{"formula": "Ta3W13", "sg": "Amm2", "xc": "DFT (r2SCAN)", "resistivity times mean free path along worst axis [×10⁻¹⁶ Ω m²]": 13.2}
{"formula": "Sc2In2S", "sg": "R-3m", "xc": "DFT (r2SCAN)", "permittivity at 633 nm (ε1)": -4.7, "permittivity at 633 nm (ε2)": 15}